First-principles data

Q: What does HSE06+D3(BJ) give for a neutral missing S atom in CdHg2S2Se (space group C2, No. 5) (24-atom simulation cell, with respect to the elemental phases) (remark: doubtful: it includes the strain energy of another functional's geometry)?
A: The E_f is 1.9 eV.

Task: estimate the r2SCAN+rVV10 result for a neutral Cu vacancy in Cu2CdGeTe4 (space group I-42m) (Cu-rich).
Answer: E_f 0.1 eV

Q: What does DFT (r2SCAN) give for a neutral missing Sr atom (site 1 of 2) in ordered Ba0.25Sr0.75S (space group P4/mmm, No. 123) (32-atom simulation cell, with respect to the elemental phases)?
A: The E_f is 8.2 eV.

Task: estimate the r2SCAN+rVV10 result for a neutral missing Ga atom in chalcopyrite silver gallium selenide (Ga-rich limit).
Answer: E_f 3.7 eV